When In₁₀SnS₁₄ (indium tin sulfide) (Pm, monoclinic) is calculated with derived from the RPA on formation and cohesion (on r²SCAN's orbitals), the RPA formation energy per S atom is -1.23 eV.